Y3FeGa5 in P-62m was studied in SOGGA, where its cell volume V equals 167.1 Å³ and its number of formula units Z equals 1.
SrSn in Cmcm was studied in DFT-r2SCAN, where its unit cell volume equals 279.0 Å³ and its number of formula units Z equals 4.
Within DFT-HSE06, Y2GeP in Cmcm is found to have a cell volume V of 364.8 Å³, a number of formula units Z of 4 and a volume per atom of 22.80 Å³.
PbCd16Zn7Se16S8 in Pm was studied in HSEsol, where its volume of the conventional unit cell equals 1214 Å³ and its number of formula units Z equals 1.
Within PET-MAD-S 1.6 (machine-learned potential), Hf2NbAg in P4/mmm is found to have a unit cell volume of 79.24 Å³, a number of atoms in the cell of 4 and a volume per atom of 19.81 Å³.
Na4HgP2 in R-3m was studied in r²SCAN+rVV10, where its unit cell volume (hexagonal axes) equals 539.7 Å³ and its number of atoms in the cell equals 21.
Ti3VC2Si2 in Pm was studied in optB88-vdW, where its cell volume equals 102.3 Å³ and its number of formula units Z equals 1.
Within r²SCAN+rVV10, K3Re2P4 in Cm is found to have a conventional cell volume of 513.9 Å³, a number of atoms in the cell of 18 and a volume per atom of 28.55 Å³.
Within SOGGA, Fr2CaH4 in I4/mmm is found to have a cell volume of 317.9 Å³ and a number of atoms in the cell of 14.
FeRh4 in I4/m was studied in PET-OMat-S (machine-learned potential) (remark: not the ground state), where its unit cell volume (10 atoms) equals 133.3 Å³.
NaBaP in P-62m was studied in r²SCAN+rVV10, where its cell volume V (Z = 3) equals 252.5 Å³.
ZnTaSbO6 in F-43m was studied in LDA+U, where its volume of the conventional unit cell (36 atoms) equals 464.5 Å³.